Computed values

Q: What does GGA-PBEsol give for rock-salt CaO in Fm-3m (-1.5% uniaxial strain along [110])?
A: The lowest optical phonon frequency at Γ (imaginary shown as negative) is 264.6 cm⁻¹.

Task: estimate the r²SCAN result for SrRhIr in Imma, no. 74.
Answer: CIELAB lightness 87, CIE a* -3, b* coordinate in CIELAB colour space 9 and chroma in the CIE L*a*b* colour space 9

Q: What does r²SCAN give for PdTiF₆ in R-3, no. 148?
A: The hole eff. mass (ab plane) is 8.7 mₑ and the hole effective mass along c is 9.0 mₑ.

Task: estimate the GGA-PBEsol result for Ti₃Cu₂ in I4/mmm, no. 139 (under 4 GPa).
Answer: average volume per atom 14.0 Å³ per atom

Task: estimate the HSE06+BSE result for monoclinic indium niobate.
Answer: exciton binding energy (lowest direct state) 0.551 eV, lowest dipole-allowed exciton energy 4.525 eV and refractive index at λ = 589 nm from the Bethe–Salpeter equation 2.314

Q: What does r²SCAN with spin–orbit coupling give for Pt₃Si in Pnma, no. 62 (remark: The undoped crystal's own electrons and holes change the coefficient by 10 μV/K or more up to 10²¹ per cm³ at 300 K, up to 10²¹ at 600 K and up to 10²¹ at 900 K, and the second set's often at heavier doping and lower temperature too. Those values hang on the overlap, and on giving electrons and holes the same relaxation time)?
A: The intrinsic Seebeck coefficient along the a axis at 300 K is 3 μV K⁻¹, the intrinsic Seebeck coefficient along the a axis at 600 K is -4 μV K⁻¹, the intrinsic Seebeck coefficient along the a axis at 900 K is -13 μV K⁻¹, the intrinsic Seebeck coefficient along the b axis at 300 K is 6 μV K⁻¹, the intrinsic Seebeck coefficient along the b axis at 600 K is 13 μV K⁻¹ and the intrinsic Seebeck coefficient along the b axis at 900 K is 15 μV K⁻¹.

Task: estimate the GGA-PBEsol result for scandium niobate (ScNbO₄) in Pnc2, no. 30.
Answer: low-frequency dielectric constant 27.3

Task: estimate the r²SCAN result for Cr₄Rh₄Ir₅ in I4/m, no. 87.
Answer: magnitude of the spin contribution to the chromium magnetic moment in the presence of SOC 2.61 μ_B and magnitude of the spin contribution to the iridium magnetic moment in the presence of SOC 0.25 μ_B

Task: estimate the r²SCAN+rVV10 and r²SCAN result for indium(III) selenide (In₂Se₃) in Cc, no. 9.
Answer: Fröhlich coupling constant α for electrons 0.554, Eb (electron polaron) 11 meV, polaronic electron mass 0.15 mₑ, valence-band Fröhlich constant 1.11, polaronic binding energy of a hole 23 meV and effective longitudinal optical phonon frequency 19 meV

Q: What does r²SCAN give for TbRhIn in P-62m, no. 189?
A: The mean atoms-in-molecules (AIM) charge on Tb is 1.52 e, the mean atoms-in-molecules (AIM) charge on Rh is -1.46 e and the mean atoms-in-molecules (AIM) charge on In is -0.06 e.

Task: estimate the HSE result for a (11-20)-cut slab of La₂PtPd (thickness ≈ 8 Å, indexed as {110} in the underlying cubic cell, Y substituted for the outermost La).
Answer: calculated bandgap 0.00 eV

Q: What does r²SCAN give for Cs₂HfO₃ in Cmc2₁, no. 36?
A: The compression modulus is 34 GPa.

Task: estimate the r²SCAN with spin–orbit coupling result for Na2Se2 in P63/mmc (remark: The undoped crystal's own electrons and holes change the coefficient by 10 μV/K or more up to 10¹⁸ per cm³ at 600 K and up to 10¹⁹ at 900 K, and the second set's often at heavier doping and lower temperature too. Those values, of which some even have their sign reversed, hang on the gap, and on giving electrons and holes the same relaxation time. r2SCAN usually makes a gap too narrow. HSE06 gives these bands a gap of 1.27 eV).
Answer: 600 K thermoelectric power (TEP) without doping -358 μV K⁻¹ and 900 K thermoelectric power (TEP) without doping -234 μV K⁻¹

Q: What does r²SCAN give for Sr₂Ge₃Si in Fmmm, no. 69?
A: The electric field gradient Vzz at Si is 1.13 ×10²¹ V/m² and the EFG asymmetry parameter η at the Si site is 0.41.

Q: What does r²SCAN give for the AgAu₃Zn₂ (110) surface in Cmmm, no. 65 (top layer Ag, then Au)?
A: The electron work function is 4.26 eV.

Q: What does r²SCAN give for CuZn₄ in Cm, no. 8?
A: The Re εr at 633 nm wavelength is -17 and the imaginary part of the dielectric function at 633 nm is 20.

Task: estimate the PET-MAD-S 1.6 (machine-learned potential) result for Cs₃TlF₄ in R3m, no. 160.
Answer: lowest optical phonon frequency at Γ (imaginary shown as negative) 27.56 cm⁻¹

Q: What does PET-OMat-S (machine-learned potential) give for CuInSn in F-43m, no. 216?
A: The lowest optical phonon frequency at Γ (imaginary shown as negative) is 112.9 cm⁻¹.

Q: What does r²SCAN give for Ca₃LaZn₈ in P3m1, no. 156?
A: The hyperbolic bandwidth is 0.00 eV and the absorptive part ε2 of the interband dielectric function averaged from 800 to 2500 nm is 46.

Q: What does r²SCAN give for Ti₃Ni₄P₄ in Immm, no. 71?
A: The electric field gradient Vzz at Ni is 0.54 ×10²¹ V/m², the EFG asymmetry parameter η at the Ni site is 0.77, the absolute value of eQV_zz/h at the nickel nucleus is 2.12 MHz and the highest NQR transition frequency for Ni is 1.16 MHz.

Task: estimate the r²SCAN result for Th₃Pd₂Ge₄ in C2/m, no. 12.
Answer: average volume per atom 22.0 Å³ per atom

Q: What does r²SCAN+U give for Fe₄W₂O₉ in C2/c, no. 15?
A: The largest site-resolved magnetic moment is 3.35 μ_B, the volume magnetization μ0M is 0.00 T and the FM stabilisation energy against the most favourable competing order is -45.3 meV per magnetic atom.

Task: estimate the r²SCAN result for Sr6YRh(BO3)6 in R-3 (at 300 K).
Answer: phonon thermal conductivity (κph) 2.2 W/mK, phonon thermal conductivity of the isotopically pure crystal 2.2 W/mK, κ_lat (grain size 100 nm) 1.8 W/mK, phonon thermal diffusivity Dph 0.96 mm²/s, CV 2.28 MJ/(m³ K) and anharmonic phonon line width in % of frequency (heat-capacity-weighted average) 2.4

Q: What does LDA give for Pt₅CoCu₄Bi₂ in Cm, no. 8 (remark: doubtful: it includes the strain energy of another functional's geometry)?
A: The formation energy is 0.09 eV per atom.